Simulation summary

We ran r2SCAN+SOC on the rubidium thorium gold telluride Rb₂ThAu₂Te₄ (C2/m) and found that its unit cell volume (18 atoms) is 657.3 Å³ and its volume per atom is 36.52 Å³.